Calculated properties

Task: estimate the r2SCAN meta-GGA result for Au1 Pd3 Zr8 (space group P4/mmm).
Answer: unit-cell volume (12 atoms) 243.6 Å³ and volume per atom 20.30 Å³